RuNb2Ti2 (I4/mmm, no. 139) by HSE -> density of electronic states g(E) within roughly 0.2 eV on either side of the Fermi level 0.834 states/eV per atom
Sn3In (Immm, no. 71) by r²SCAN -> nearest-neighbour Sn–Sn distance 3.02 Å, minimum In–Sn interatomic distance 3.03 Å
CsLa(SO4)2 (cesium lanthanum sulfate) (P21/c, no. 14) by r2SCAN with spin–orbit coupling -> valence-band spin splitting Δ_v 0.00 meV, valence-band spin-splitting strength α_v 0.00 eV Å, conduction-band spin splitting Δ_c 0.00 meV, k-linear conduction-band spin-splitting coefficient 0.00 eV Å
cubic Hf3N4 (I-43d) by r2SCAN+rVV10 -> E_form -1.9 eV per atom
VBi2AgO6 (R3, no. 146) by r²SCAN -> mean Bader effective charge Q_B of Ag 0.64 e, mean Bader effective charge Q_B of Bi 1.99 e, mean Bader effective charge Q_B of V 2.28 e, mean Bader effective charge Q_B of O -1.15 e
LaY5Al3 (P-62m) by r²SCAN -> average volume of lanthanum atoms by Bader partitioning 27.9 Å3, average volume of yttrium atoms by Bader partitioning 20.2 Å3, average volume of aluminum atoms by Bader partitioning 38.9 Å3
Pb3GeSi6 (R3m, no. 160) by GGA-PBEsol -> density of electronic states g(E) within roughly 0.2 eV on either side of the Fermi level 0.146 states/eV per atom
AcBa2KO4 (P2/m, no. 10) by r²SCAN -> splitting of the top two valence bands 0.02 eV
CrO3 (Ama2) by r2SCAN and r2SCAN+rVV10 -> maximum Pockels coefficient r_max 3.16 pm/V, (n³r)_max 27.5 pm/V, maximum electro-optic figure of merit n³r/ε (ε along the field) 3.18 pm/V
AgSc5Te8 (F-43m) by r2SCAN+rVV10 -> bulk elastic modulus 52 GPa
SrAgS2O8 (P-1, no. 2) by HSE -> calculated bandgap energy 2.1 eV
Sn2Zr3Se8 (C2/m, no. 12), substitutional vanadium on the Zr site, Wyck. 4h, x/a = 0, y/b = 0.26, z/c = 0.5 by r2SCAN+rVV10 with HSE06 band edges (remark: further charges may be stable) -> zero-phonon line (ZPL) for hole capture at q = -2 0.50 eV, lattice reorganization energy λ (h⁺ capture, initial q = -2) 0.23 eV, mean phonon energy of the q → q + 1 hole-capture transition with q = -2 18 meV, HR factor S, lower limit (h⁺ capture, charge state -2) 12.6, classical energy barrier for hole capture by multiphonon emission at charge -2 0.08 eV, luminescence peak if a centre of charge -2 captures a hole radiatively 0.27 eV
Cu2CdGeTe2S2 (C2), S vacancy, in the growth that favours it most by r2SCAN with HSE06 band edges (remark: further charges may be stable) -> formation energy at the VBM for charge state 0 1.23 eV
ZnTi6As2 (P-62m, no. 189) by r²SCAN -> interband contribution to ε_2 at 3 eV 15, interband contribution to ε_2 at 5 eV 6.7
Pa2ScNiS5 (Cmc21, no. 36) by r²SCAN -> E_form -1.8 eV per atom
TiVGe (I4/mmm) by r²SCAN (remark: metallic, and in good metals electrons carry most of the heat) -> Pugh ratio (K/G) 2.07, longitudinal speed of sound 6.13 km/s, v_t 3.32 km/s, Debye sound velocity v_D 3.71 km/s, Debye temperature θ_D 447 K, κ_ph,min 1.2 W/(m·K)
Rh4FeTiMg2 (P4/mmm, no. 123) by r²SCAN -> wavelength of the dip in R(λ) 610 nm, reflectance at the dip 54 %
RhGdSr3O6 (R-3c, no. 167) by r2SCAN and HSE06 -> total (electronic + ionic) dielectric constant 14
Ag7PbP3S12 (P21/c) by r2SCAN+rVV10 -> calculated minimum direct energy gap 1.93 eV
SrSn3Te3Se (Amm2) by GGA-PBEsol -> E_form -0.7 eV per atom
NaRbS (P4/nmm, no. 129), (100) face, 11.6-Å-thick slab by TASK (remark: doubtful: the result may have an error that comes from the set-up or the analysis) -> calculated min. direct gap 3.424 eV
Ra2SiSb4 (I-42d, no. 122) by r²SCAN -> average volume per atom 38 A^3/atom
substitutional Ga at the Al(001)/Ge(001) interface, on the Ge site, 1.55 x 10^14 cm^-2 by HSE (remark: an idealized interface; the same calculation in r2SCAN failed its lab check) -> Δφ_Bn, doped minus clean interface 0.12 eV
SnAlAu3Ca (C2/c, no. 15) by r²SCAN -> CIELAB lightness L* 86, color coordinate a* 0.00, CIELAB b* (+ yellow, − blue) 2, CIELAB chroma C* 2